Simulation summary

DFT (r2SCAN) run on Co8H15Li13Ni8 (I4/mmm) finished: volume per atom = 8.7 Å3/atom
r2SCAN with HSE06 band edges run on Ho on BP(001) (remark: this method failed a lab check: a barrier's change between two contacts on one III–V crystal; this method failed a lab check: a barrier's change between two nitrides or other such compounds on Si or Ge; 4f levels left out) finished: n-type Schottky barrier = 0.735 eV, p-type Schottky barrier = 1.21 eV
optB88-vdW run on α-IrV finished: magnetic moment per atom = 0.00 μB per atom
hybrid DFT (HSE06) run on BaN2V (Cmce), (010) surface, top layer Ba, then N, from the bulk band edges finished: surface ionization potential = 1.75 eV
hybrid DFT (HSE06) run on C (Fd-3m), N on C's site next to Si on C's site finished: transition level ε(+/0) measured from the VBM = 3.41 eV, transition level ε(+/0) measured down from the CBM = 1.89 eV, transition level ε(0/-) measured from the VBM = 4.18 eV, transition level ε(0/-) measured down from the CBM = 1.12 eV
DFT (r2SCAN) run on BeGa2N4Si (C2221) finished: magnetic moment per atom = 0.00 μB per atom
r2SCAN+rVV10 run on AgLaS3Sr (Pnma) finished: Pugh's ductility index (B/G) = 1.92, P-wave velocity VP = 4.26 km s⁻¹, transverse acoustic velocity = 2.36 km s⁻¹, average speed of sound = 2.63 km s⁻¹, θ_Debye = 269 K, theoretical minimum κL = 0.59 W/mK
DFT (r2SCAN) run on Hf4TaN4 (I4/m) (remark: metallic, and in good metals electrons carry most of the heat) finished: Pugh's ductility index (B/G) = 1.66, P-wave velocity VP = 5.81 km s⁻¹, transverse acoustic velocity = 3.35 km s⁻¹, average speed of sound = 3.72 km s⁻¹, θ_Debye = 478 K, theoretical minimum κL = 1.3 W/mK
hybrid DFT (HSE06) run on I3KTi (P1) finished: theoretical Eg (direct) = 2.24 eV, theoretical band gap with SOC = 2.22 eV
DFT (r2SCAN) run on Ga4In2Sn (Cmmm) finished: ΔHf = 0.13 eV per atom
r2SCAN+U and HSE06 run on Co2FeGeO6 (R3) finished: wavenumber of the most intense infrared band = 530 cm⁻¹, intensity of the strongest IR band = 2805 km/mol, summed IR intensity ΣI_IR = 7223 km/mol, highest infrared-active longitudinal optical mode frequency = 715 cm⁻¹
r2SCAN+rVV10 run on La6CoTe2 (P-62m) finished: theoretical band gap with SOC = 0.00 eV